With r²SCAN+rVV10, we obtain for LaRh2(111) (Fd-3m) with a HfTe2(0001) (P-3m1) overlayer a work of interfacial separation of 1.49 J/m², a shortest nearest-neighbour distance across the interface of 2.49 Å and a work function difference (HfTe2 minus LaRh2) of 1.91 eV.

With r2SCAN meta-GGA, we obtain for VHfP (Pnma, No. 62) an rms displacement of Hf along the a axis at 298 K of 0.055 Å, a √⟨u_b²⟩ of Hf at 298 K of 0.053 Å, a Hf c-axis RMS displacement at 298 K of 0.054 Å, an rms displacement of V along the a axis at 298 K of 0.055 Å, a √⟨u_b²⟩ of V at 298 K of 0.062 Å and a V c-axis RMS displacement at 298 K of 0.052 Å.